Pt31GeS32 (Amm2); r2SCANh; unit cell volume: 2383 Å³; number of atoms in the cell: 128; volume per atom: 18.62 Å³
Al1 In2 P3 (#36); MACE-MPA-0 (machine-learned potential); volume of the unit cell: 587.6 Å³; number of atoms in the cell: 24; volume per atom: 24.48 Å³
CaLiIn5 (P4/mmm); AM05; conventional cell volume (Z = 1): 168.1 Å³; volume per atom: 24.02 Å³
Al2 Ru1 (#123); PW91; unit cell volume: 50.93 Å³; number of atoms in the cell: 3
Al1 Mo2 Ru1 (#71); DFT (r2SCAN); unit cell volume: 116.2 Å³; number of formula units Z: 2
rock-salt CsH (#225); r2SCAN+rVV10; unit-cell volume (Z = 4): 248.4 Å³
Au2 P1 Sb1 Sr2 (#38); r2SCAN+D4; volume of the conventional unit cell: 306.3 Å³; number of formula units Z: 2; volume per atom: 25.52 Å³
F1 La1 S2 Sr1 (#129); HISS+SOC; conventional cell volume (Z = 2): 241.5 Å³
Ba2 O6 Sn1 Zr1 (#123); DFT-PBEsol; conventional cell volume (Z = 1): 144.3 Å³
Cl1 Li1 O4 (#215); DFT (r2SCAN); unit cell volume: 67.38 Å³; number of formula units Z: 1
H1 Pd1 Sc1 (#129); DFT-PBEsol; unit cell volume: 74.58 Å³; number of formula units Z: 2
Bi3(TeO6)(BO3) (P63); DFT (r2SCAN); volume of the conventional unit cell: 393.4 Å³; number of atoms in the cell: 28
MgMoO4 (P-1); DFT (r2SCAN); unit-cell volume (12 atoms): 130.8 Å³
Ge1 O4 Sn1 (#4); DFT-PBE; cell volume: 235.9 Å³; number of formula units Z: 2; volume per atom: 19.66 Å³
stannite-type Cu2ZnSiTe4; PET-OMat-S (machine-learned potential); cell volume V (Z = 2): 436.0 Å³
Sr15Ni3N2 (P-3m1); DFT (r2SCAN); unit cell volume (Z = 1): 789.8 Å³; volume per atom: 39.49 Å³
ordered SrZr0.5Ti0.5O3 (#25); SevenNet-l3i5+D3(BJ) (machine-learned potential); unit cell volume (10 atoms): 134.9 Å³
sulvanite-type Cu3VTe4; MACE-MPA-0+D3(BJ) (machine-learned potential); volume of the conventional unit cell: 191.0 Å³; number of atoms in the cell: 8
As2 Na2 O1 Ti2 (#139); DFT (r2SCAN); cell volume (Z = 2): 251.6 Å³
Cs2 Eu1 F6 (#139); DFT (r2SCAN); conventional cell volume: 403.7 Å³; number of formula units Z: 2
NaZnPbSb (F-43m); DFT (LDA); unit-cell volume: 398.9 Å³; number of formula units Z: 4
Ga6 Hf2 La3 Sc1 (#65); DFT-PBEsol (remark: doubtful: it relaxed to a cell whose proportions differ from the given one's by over 8%); unit cell volume (Z = 2): 513.8 Å³
Hf4 Ir3 (#220); DFT-PBE; cell volume V: 542.6 Å³; number of atoms in the cell: 28
Li1 O2 Ta1 (#194); DFT-PBEsol; cell volume: 75.21 Å³; number of atoms in the cell: 8